First-principles data

According to r2SCAN shifted to the HSE06 gap + spin-orbit coupling, Cs₃TlNp₂O₉ (P3̄m1) has a calculated optical absorption onset relative to E_g of 0.19 eV, a direct absorption edge (α = 10 μm⁻¹) of 2.93 eV, a direct contribution to the absorption coefficient at 589 nm of 0.78 per μm and a η_max of an ideal 0.5 μm thick solar cell (direct transitions only) of 18.3 %.
According to r²SCAN, ZrNiAg (P4/nmm) has a real part of the dielectric function at 633 nm of 11 and an imaginary part of the dielectric constant at a wavelength of 633 nm of 22.
According to HSE06, the (1 0 0) surface plane of Zr₂AuGe₂ (P4/mbm) (10.2 Å film) has a work function Φ of 3.61 eV.
According to r2SCAN+rVV10, Rb₄GeTcS₆ (P1) has an E_form of -1.06 eV per atom.
According to r²SCAN, CrPt₆Sn (P4/mmm) has an E_form of -0.34 eV per atom.
According to MACE-MPA-0 (machine-learned potential), CuMg₂GaTe₄ (I4̄2m) (remark: without LO-TO splitting) has a highest-frequency Γ mode without LO–TO splitting of 254 cm-1.
At the r²SCAN level, Ba₄Bi₃MnO₁₂ (Im3̄m) shows a N(E_F) with SOC of 0.05 per eV per atom.
According to HSE12s, the (1 1 0) surface plane of Ra₂TlTaO₆ (Fm3̄m) (9.0 Å film) has a calculated electronic band gap of 1.92 eV.